Simulation summary

Crystal; Symmetry; System; Theory; Result
GeS2; I-42d, No. 122; carriers: electrons; PBEsol, with HSE06's band energies; "electron mobility from full matrix elements, along the best axis 19 cm²/(V s); electron mobility in the basal plane, where the crystal is tetragonal, trigonal or hexagonal 12 cm²/(V s); electron mobility along c, where the crystal is tetragonal, trigonal or hexagonal 19 cm²/(V s); weighted electron mobility, the mobility times the density-of-states mass to the power 3/2 46 cm²/(V s); momentum relaxation time of electrons 9 fs; size of the Seebeck coefficient with 10¹⁸ electrons per cm³, by that model 540 μV/K"
Sr3Si2As4; C2/c, No. 15; carriers: electrons; PBEsol, with HSE06's band energies; "electron mobility from full matrix elements, along the best axis 140 cm²/(V s); weighted electron mobility, the mobility times the density-of-states mass to the power 3/2 41 cm²/(V s); momentum relaxation time of electrons 20 fs; size of the Seebeck coefficient with 10¹⁸ electrons per cm³, by that model 410 μV/K; acoustic phonons' share of the electrons' resistance, to the nearest 5% 5 %; electrons' density-of-states mass on HSE06's bands 0.60 mₑ"